Within r2SCAN+rVV10, HoRb3Sc2Te6 [C2/m] is found to have an electron density of states mass of 1.7 m_e, an effective density of conduction states at 300 K of 5.6e+19 per cm³, a distance to the next conduction band of 0.12 eV, a hole mass of 0.48 m_e, a hole density of states mass of 0.97 m_e and an effective density of valence states at 300 K of 2.4e+19 per cm³.

Within HSE06+SOC, Ag2GeHgS3Te [Cm] is found to have a undoped Seebeck coefficient (best conducting, 600 K) of -164 μV/K, a undoped Seebeck coefficient (best conducting, 900 K) of -92 μV/K, a undoped Seebeck coefficient (second, 600 K) of -561 μV/K, a undoped Seebeck coefficient (second, 900 K) of -395 μV/K, a undoped Seebeck coefficient (third, 600 K) of -634 μV/K and a undoped Seebeck coefficient (third, 900 K) of -434 μV/K.

Within r2SCAN, Ba7F34Sc7 [C2/m] is found to have a hole mass (along b) of 15 m_e.

Ba2Mn2OSe2F2 [I4/mmm] was studied in r2SCAN+SOC, where its magnetic anisotropy constant equals 0.094 MJ/m³ and its magnetic anisotropy energy equals 0.053 meV per magnetic atom.

Holes in O8RbV3 [P2_1/m] was studied in r2SCAN+SOC (remark: The holes are so heavy that they may hop rather than move in bands, which the calculation assumes), where its Seebeck coefficient at 600 K (doping 1e+18 per cm³) equals 809 μV/K, its Seebeck coefficient at 600 K (doping 1e+19 per cm³) equals 611 μV/K, its Seebeck coefficient at 600 K (doping 1e+20 per cm³) equals 412 μV/K and its Seebeck coefficient at 600 K (doping 1e+21 per cm³) equals 213 μV/K.

Within r2SCAN, Cu4Pd5W [P4/mmm] is found to have a reflectance (450 nm) of 58 %, a reflectance (550 nm) of 59 %, a reflectance (633 nm) of 62 % and a reflectance (650 nm) of 63 %.

Within r2SCAN, Pd3Hf [Pm-3m] is found to have a Poisson's ratio (Hill average) of 0.300, a longitudinal speed of sound in a polycrystal of 4.958 km/s, a transverse speed of sound in a polycrystal of 2.648 km/s and an elastic Debye temperature of 351.3 K.

CuSbSeTe [Pnma] (temperature: 600, bands: hse06, carriers: electrons, doping: 19) was studied in strained cells' stresses (r2SCAN+rVV10), where its longitudinal modulus, as AMSET was given it equals 72 GPa.

Within r2SCAN, Al4FeSc [Pmma] is found to have a plasma frequency of 2.46 eV, a rms Fermi velocity of 3.23 ×10⁵ m/s, a resistivity times mean free path of 28.4 ×10⁻¹⁶ Ω m², a lowest plasma frequency of 2.22 eV, a highest plasma frequency of 2.80 eV and a resistivity times mean free path along best axis of 21.8 ×10⁻¹⁶ Ω m².

Within r2SCAN+rVV10, AsSb2Se3Y6 [C2/m] is found to have a states at the Fermi level of 0.34 per eV per atom.

ZrPd2Pt8 [C2/m] was studied in r2SCAN, where its permittivity at 633 nm (ε1) equals -17 and its permittivity at 633 nm (ε2) equals 27.

Within r2SCAN+rVV10, a PbTiO3 (100) (P4mm)/MgB4 (100) (Pnma) stack is found to have a work of separation of 1.39 J/m² and a shortest distance across of 1.42 Å.